DFT results

r2SCAN+rVV10 gives Sc3SbTe2 (No. 15) a worst-axis resistivity scaling figure of merit ρ0 × λ of 23.4 ×10⁻¹⁶ Ω m².
When KLiMn2Si4O12 (C2/m) is measured, the density is 3.21 g/cm³ (norrishite 1M, single crystal, calculated from X-ray cell). r2SCAN+U predicts that norrishite (KLiMn2Si4O12) has a distance to the convex hull of 0.0 meV atom⁻¹ and a ρ_calc of 3.24 g/cc.
r2SCAN+rVV10 predicts that PtAt2Br2 (No. 65) has an energy separation between the two highest valence bands of 0.01 eV.
r2SCAN gives barium iridium oxide (BaIrO4) (No. 2) an average atomic basin volume of barium from Bader analysis of 24.8 Å3, an average atomic basin volume of iridium from Bader analysis of 11.2 Å3 and an average atomic basin volume of oxygen from Bader analysis of 15.0 Å3.
r2SCAN predicts that Zr4NiGa3 intermetallic (No. 25) has a free-carrier plasma frequency of 2.91 eV, a r.m.s. Fermi speed of 2.85 ×10⁵ m/s, a product of electrical resistivity ρ and carrier mean free path λ of 17.9 ×10⁻¹⁶ Ω m², a lowest plasma frequency ωp of 2.05 eV, a ħω_p (max) of 3.64 eV and a resistivity scaling figure of merit ρλ for the best axis of 11.9 ×10⁻¹⁶ Ω m².
r2SCAN+U gives sodium indium neptunium chloride (NaInNpCl6) (No. 163) an abs(CQ) for In of 5.94 MHz, a position of the highest-frequency peak in the indium NQR spectrum of 0.989 MHz, an EFG Vzz (Cl) of 5.22 ×10²¹ V/m², an EFG asymmetry parameter η at the Cl site of 0.61, an abs(CQ) for Cl of 10.3 MHz and a position of the highest-frequency peak in the chlorine NQR spectrum of 5.46 MHz.
r2SCAN gives BaSrSn2 intermetallic (No. 26) a mean net atomic charge of Ba from Bader analysis of 1.16 e, a mean net atomic charge of Sr from Bader analysis of 1.34 e and a mean net atomic charge of Sn from Bader analysis of -1.25 e.
r2SCAN+rVV10 gives rubidium mercury beryllium bromide (Rb2HgBe2Br6) (No. 2) an enthalpy of formation of -1.33 eV per atom.
PBEsol predicts that silver zinc indium selenide (AgZnInSe3) (No. 8) has a lattice parameter along the a axis of 13.81 Å, a lattice constant b of 4.140 Å, a c-axis lattice parameter of 5.949 Å, a ρ_calc of 5.676 g/cc, a mean nearest-neighbour (NN) spacing of 2.486 Å and a lattice parameter β (conventional cell) of 115.4 degrees.
r2SCAN gives CaPd4In2Ga intermetallic (No. 166) a Pd 4d orbital occupancy per atom of 9.4, a centroid of the occupied Pd 4d PDOS (EF = 0) of -3.25 eV, an In 5s orbital occupancy per atom of 1.2, a centroid of the occupied In 5s PDOS (EF = 0) of -6.13 eV, an In 5p orbital occupancy per atom of 2.2 and a centroid of the occupied In 5p PDOS (EF = 0) of -2.99 eV.
HSE06 predicts that V6AlGa intermetallic (No. 200) (1 + 1 superlattice) has a DOS near EF (about ±0.4 eV) of 0.678 states/eV per atom, a near-EF spin polarization of -46.71 % and a largest local spin magnetic moment μ_spin of 0.548 Bohr magnetons.
r2SCAN predicts that MnNi5Ga2 intermetallic (No. 139) has a theoretical E_gap of 0.00 eV.